{"compound": "strontium cobalt tungstate (Sr2CoWO6)", "space_group": "#14", "method": "HSE06 hybrid DFT", "calculated Eg^dir [eV]": 3.36, "calculated band gap including spin-orbit coupling [eV]": 3.31}
{"compound": "Rb4U3O8(AsO4)2", "space_group": "#11", "method": "r2SCAN meta-GGA", "single-crystal elastic constant C44 [GPa]": 32.1, "single-crystal elastic constant C55 [GPa]": 16.0, "single-crystal elastic constant C66 [GPa]": 14.5, "single-crystal elastic constant C15 [GPa]": 1.7, "single-crystal elastic constant C25 [GPa]": 1.7, "single-crystal elastic constant C35 [GPa]": -1.6}
{"compound": "L12 TiPt3", "space_group": "Pm-3m", "system": "electrons", "method": "r²SCAN + SOC", "remark": "The undoped crystal's own electrons and holes change the coefficient by 10 μV/K or more up to 10²¹ per cm³ at 300 K, up to 10²¹ at 600 K and up to 10²¹ at 900 K, and the second set's often at heavier doping and lower temperature too. Those values hang on the overlap, and on giving electrons and holes the same relaxation time. HSE06 gives these bands no gap", "maximum power factor per unit relaxation time (PF/τ) at room temperature [×10¹⁰ W/(m K² s)]": 4.7, "maximum power factor per unit relaxation time (PF/τ) at 600 K [×10¹⁰ W/(m K² s)]": 13, "maximum power factor per unit relaxation time (PF/τ) at 900 K [×10¹⁰ W/(m K² s)]": 14}
{"compound": "C10H9Cl2NO3", "space_group": "#2", "method": "r²SCAN+rVV10", "conduction-band density-of-states effective mass [m_0]": 4.9, "effective DOS Nc (T = 300 K) [cm⁻³]": 2.8e+20, "splitting between the lowest and second-lowest conduction bands [eV]": 0.01, "hole effective mass [m_0]": 12, "hole DOS effective mass [m_0]": 13, "VB effective density of states at room temperature [cm⁻³]": 1.2e+21}
{"compound": "rock-salt LiBr", "space_group": "Fm-3m", "method": "SCAN", "elastic constant C33 [GPa]": 52.3, "elastic constant C44 [GPa]": 22.0, "elastic constant C66 [GPa]": 22.0, "measured": "C44 19.02 GPa (B1, single crystal, 298 K, adiabatic)"}
{"compound": "Sr2NdSmMn4O12", "space_group": "#8", "method": "r2SCAN meta-GGA", "heat of formation [eV atom⁻¹]": -2.81}
{"compound": "full-Heusler Ba2AuSb", "system": "CB electrons", "method": "r²SCAN + SOC", "remark": "The undoped crystal's own electrons and holes change the coefficient by 10 μV/K or more up to 10¹⁹ per cm³ at 900 K, and the second set's often at heavier doping and lower temperature too. Those values hang on the gap, and on giving electrons and holes the same relaxation time. r2SCAN usually makes a gap too narrow. HSE06 gives these bands a gap of 0.90 eV", "maximum power factor per unit relaxation time (PF/τ) at room temperature [×10¹⁰ W/(m K² s)]": 20, "maximum power factor per unit relaxation time (PF/τ) at 600 K [×10¹⁰ W/(m K² s)]": 56, "maximum power factor per unit relaxation time (PF/τ) at 900 K [×10¹⁰ W/(m K² s)]": 84}
{"compound": "Ti3NbMn2", "space_group": "P4/mmm", "method": "r2SCAN meta-GGA", "R(450 nm) [%]": 54, "R(550 nm) [%]": 52, "R(633 nm) [%]": 53, "R(650 nm) [%]": 54}
{"compound": "BeHg4S5", "space_group": "#156", "method": "PET-OMAD-S (machine-learned potential)", "bulk modulus K [GPa]": 60}
{"compound": "niobium subcarbide (Nb2C)", "space_group": "#164", "system": "under biaxial strain of +0.8% in the (10-10) plane", "method": "HSE06 hybrid DFT", "lowest Γ-point phonon frequency excluding acoustic modes (imaginary reported as negative) [1/cm]": 155.1}
{"compound": "AgZnInTe3", "space_group": "#8", "method": "Boltzmann equation in the hybrid HSE06", "κC/(κP + κC) at room temperature (phonon BTE, HSE06) [%]": 2.05, "κph anisotropy ratio (max/min, 300 K, HSE06-BTE)": 1.23, "lowest principal lattice thermal conductivity (LTC) at room temperature from an HSE06 phonon BTE calculation [W m-1 K-1]": 2.66, "average phonon linewidth-to-frequency ratio at room temperature from the Boltzmann transport equation with HSE06 [%]": 2.28, "HSE06 lattice thermal conductivity κ_lat at room temperature, averaged over x, y and z [W m-1 K-1]": 3}
{"compound": "BeGeN2", "space_group": "#33", "system": "substitutional Sb on the Ge site (Sb_Ge)", "method": "r²SCAN with HSE06 band edges", "remark": "further charges may be stable", "emission FWHM at room temperature for hole capture in charge state -1 [eV]": 0.72}
{"compound": "Sr8Bi4OF2", "space_group": "#139", "method": "r²SCAN+rVV10", "average QTAIM atomic volume of Sr [Å³]": 20.5, "average QTAIM atomic volume of Bi [Å³]": 58.7, "average QTAIM atomic volume of O [Å³]": 17.6, "average QTAIM atomic volume of F [Å³]": 13.9}
{"compound": "Mo2Zn(10-10) slab", "space_group": "#164", "system": "film 11.5 angstroms in thickness", "method": "r²SCAN+D3(BJ)", "DOS within ~0.2 eV of EF [states/eV per atom]": 0.730}
{"compound": "Mn3Ru3ZnP4", "space_group": "#187", "method": "r2SCAN meta-GGA", "ρλ product along the least favorable axis [×10⁻¹⁶ Ω m²]": 32.2}
{"compound": "C10H13CuN3O6", "space_group": "P-1", "method": "r²SCAN+rVV10", "calculated Eg^dir [eV]": 1.89}
{"compound": "GdYb2VO6", "space_group": "#12", "method": "r²SCAN+U", "average QTAIM atomic volume of Gd [Å³]": 13.9, "average QTAIM atomic volume of Yb [Å³]": 14.1, "average QTAIM atomic volume of V [Å³]": 6.9, "average QTAIM atomic volume of O [Å³]": 13.2}
{"compound": "Fr2K2OBr2", "space_group": "#139", "method": "HSE06 hybrid DFT", "heat of formation [eV atom⁻¹]": -1.53}
{"compound": "ZnGa2Cl6", "space_group": "#15", "method": "r²SCAN + SOC", "SOC-induced valence-band spin splitting [meV]": 0.00, "valence-band spin-splitting strength αv [eV Å]": 0.00, "energy separation of the spin-split conduction bands [meV]": 0.00, "CB spin-splitting coefficient α [eV Å]": 0.00}
{"compound": "ordered Cd0.5Hg0.5Te", "space_group": "#160", "method": "PET-MAD-S 1.6 (machine-learned potential)", "V/N [Å^3/atom]": 35.4}
{"compound": "melt-quenched amorphous Si0.71Ge0.15Al0.14O1.93", "method": "r²SCAN+rVV10", "remark": "a learned potential made the glass", "minimum thermal conductivity κ_min at room temperature from the Cahill model [W m-1 K-1]": 0.95, "high-temperature amorphous limit of thermal conductivity (Cahill–Pohl) [W m-1 K-1]": 1.1, "longitudinal acoustic (LA) sound velocity vLA [km/s]": 5.35, "transverse sound velocity vt [km/s]": 3.13}
{"compound": "La2PtTe", "space_group": "R-3m", "method": "r²SCAN+rVV10", "absorption cross section per particle volume (C_abs/V) for a small sphere immersed in water, 400 to 700 nm [μm²/μm³]": 9.2, "absorption cross section per particle volume (C_abs/V) for a small sphere immersed in water, 700 to 1350 nm [μm²/μm³]": 13}
{"compound": "SrSnVF6", "space_group": "#163", "method": "r²SCAN+U", "5s-projected electron count per Sn site in the occupied bands": 1.9, "DOS-weighted average of E − E_VBM over occupied Sn 5s states [eV]": -5.48, "5p-projected electron count per Sn site in the occupied bands": 0.7, "DOS-weighted average of E − E_VBM over occupied Sn 5p states [eV]": -6.86, "3d-projected electron count per V site in the occupied bands": 3.4, "DOS-weighted average of E − E_VBM over occupied V 3d states [eV]": -0.74}
{"compound": "InGa5As6", "space_group": "P3m1", "method": "GFN1-xTB (tight binding)", "lowest Γ-point phonon frequency excluding acoustic modes (imaginary reported as negative) [1/cm]": 23.36}
{"compound": "IrAgIn4", "space_group": "I4/mcm", "method": "r2SCAN meta-GGA", "bare plasma frequency ωpl [eV]": 4.63, "root mean square (RMS) electron velocity on the Fermi surface [×10⁵ m/s]": 6.13, "figure of merit ρ0λ [×10⁻¹⁶ Ω m²]": 15.3, "lowest Drude plasma frequency [eV]": 3.86, "largest intraband plasma frequency [eV]": 4.97, "ρλ along the most favorable axis [×10⁻¹⁶ Ω m²]": 13.7}
{"compound": "Hf2PTe", "space_group": "P63/mmc", "method": "r2SCAN meta-GGA", "Hf-5d N(EF) per eV per Hf atom": 0.55, "P-3p N(EF) per eV per P atom": 0.047, "Te-5s N(EF) per eV per Te atom": 0.014, "Te-5p N(EF) per eV per Te atom": 0.10}
{"compound": "Nb2Sn", "space_group": "I4/mmm", "method": "r2SCAN meta-GGA", "dNN(Nb–Nb) [Å]": 2.87, "NN Nb–Sn separation [Å]": 2.97}
{"compound": "Cu6SnO8", "space_group": "Fm-3m", "method": "r²SCAN+U", "E_hull [meV/atom]": 57, "density [g/cm^3]": 5.41, "E_form (SOC) [eV atom⁻¹]": -0.986}
{"compound": "LaCr3Ti4O12", "space_group": "Im-3", "method": "HSE06 hybrid DFT", "max abs(m) in Cr atomic spheres [μ_B]": 3.12, "max abs(m) in Ti atomic spheres [μ_B]": 0.21}
{"compound": "Li2CsCl3", "space_group": "Immm", "system": "on the lattice of Li2TlCl3", "method": "r2SCAN meta-GGA", "remark": "without LO-TO splitting", "top zone-centre optical mode [1/cm]": 379}
{"compound": "GaAs(110) [F-43m] covered by Bi2Al4O9(010) [Pbam]", "method": "r²SCAN+rVV10", "ideal work of separation [J m⁻²]": 0.45, "shortest interfacial contact distance [Å]": 1.92, "potential step due to the interface dipole [eV]": -1.27}
{"compound": "Nb2Pd8Ga", "space_group": "#71", "method": "r2SCAN meta-GGA", "DOS at EF [per eV per atom]": 0.42}